First-principles data

Zr5Pt in Cmmm by DFT-r2SCAN => mean atomic volume 21.3 A^3/atom
InAl₂N₃ in I4̄m2, tetragonal, -0.5% biaxial strain in the (001) plane by DFT-PBEsol => mean atomic volume 11.9 A^3/atom
AuInGa₂As₂Te₂ in P4̄m2, tetragonal by DFT-r2SCAN => mean atomic volume 27.8 A^3/atom
CaMgIn4S8 in R3m, at 600 K by DFT-r2SCAN => 50% thermal conductivity accumulation frequency 29 cm⁻¹, 90% thermal conductivity accumulation frequency 110 cm⁻¹
Sc₂Rh₂In in Immm, orthorhombic by DFT-r2SCAN => DOS(E_F) 0.64 per eV per atom
CaI₂ (calcium iodide) in P3̄m1, trigonal by r2SCAN+rVV10 => bulk/shear modulus ratio 1.75, v_l 2.48 km s⁻¹, transverse speed of sound 1.42 km s⁻¹, Debye-averaged speed of sound 1.57 km s⁻¹, characteristic Debye temperature Θ 137 K, lower limit of lattice thermal conductivity 0.25 W/(m·K)
AgInBr₄ in I4̄, tetragonal, at 3 GPa by HISS+SOC => mean atomic volume 29.2 A^3/atom
Ba₂AuSn in P4/mmm, tetragonal by DFT-r2SCAN => interband contribution to ε_2 at 0.5 eV 32, interband contribution to ε_2 at 0.75 eV 18, interband contribution to ε_2 at 1 eV 16, interband contribution to ε_2 at 1.25 eV 16, interband contribution to ε_2 at 1.5 eV 16, interband contribution to ε_2 at 2 eV 17